Formula; Space group; Theory; Result
rhombohedral Th2PTe; #166; r2SCAN+rVV10; unit cell volume (hexagonal axes, 12 atoms) 337.6 Å³
Li2MnCl4; Fmmm; MACE-MPA-0 (machine-learned potential); "unit cell volume 563.4 Å³; number of atoms in the cell 28"
monoclinic ScBS2O; #9; MACE-MPA-0 (machine-learned potential); "unit cell volume 300.4 Å³; number of formula units Z 4"
rhombohedral PH2Cl3; #148; r2SCAN+D3; "unit cell volume (hexagonal axes) 1089 Å³; number of atoms in the cell 54"
monoclinic TiRbCsBr3I3; #5; PET-OMAD-S (machine-learned potential); unit cell volume (18 atoms) 654.8 Å³
rhombohedral SnCuAu2; #160; r2SCAN; unit cell volume (hexagonal axes, Z = 3) 227.0 Å³
orthorhombic BiCdMgLi2Sb; #25; PET-MAD-S 1.6 (machine-learned potential); unit cell volume (Z = 1) 152.7 Å³
cubic BiSnBaNaO6; #216; PBE; unit cell volume (40 atoms) 593.2 Å³
Si3As; P-3m1; r2SCAN+rVV10; "unit cell volume (Z = 2) 172.1 Å³; volume per atom 21.51 Å³"
rhombohedral Cu6Ge; #166; GFN1-xTB (tight binding); "unit cell volume (hexagonal axes) 305.4 Å³; number of formula units Z 3; volume per atom 14.54 Å³"
orthorhombic AuNa4Br3; #65; GAM; "unit cell volume 464.6 Å³; number of formula units Z 2"
LiFe3Cr2O8; Imm2; r2SCAN+U; "unit cell volume 290.4 Å³; number of atoms in the cell 28"
monoclinic SnHfO4; #14; PW91; unit cell volume (Z = 2) 154.8 Å³
orthorhombic AlGaN2; #33; HSE06; "unit cell volume 173.9 Å³; number of formula units Z 4"
Mg3ZnO4; Cmmm; PBE; "unit cell volume (16 atoms) 159.3 Å³; volume per atom 9.957 Å³"
hexagonal Al3CuCoRhHf3; #174; PBEsol; "unit cell volume 141.8 Å³; number of formula units Z 1; volume per atom 15.76 Å³"
tetragonal Ga2ZnAgRh4; #123; r2SCAN; "unit cell volume (8 atoms) 111.6 Å³; volume per atom 13.95 Å³"
antifluorite disodium selenide; -; r2SCAN+D3; "unit cell volume (Z = 4) 303.2 Å³; volume per atom 25.27 Å³"
cubic Ge2Ta2O7; #227; PBE; "unit cell volume (Z = 8) 1161 Å³; volume per atom 13.20 Å³"
monoclinic IrY2O5; #12; r2SCAN; "unit cell volume 850.6 Å³; number of atoms in the cell 64"
BaRhCoAs2; F222; r2SCAN; "unit cell volume (Z = 4) 408.3 Å³; volume per atom 20.41 Å³"
orthorhombic BiTlNa; #62; r2SCAN+rVV10; "unit cell volume (Z = 4) 354.1 Å³; volume per atom 29.51 Å³"
rhombohedral thallium hexachlorohafnate; #148; r2SCAN+rVV10; "unit cell volume (hexagonal axes) 729.0 Å³; number of formula units Z 3"
monoclinic In2PtI8; #12; r2SCAN+rVV10; "unit cell volume 915.9 Å³; number of formula units Z 2"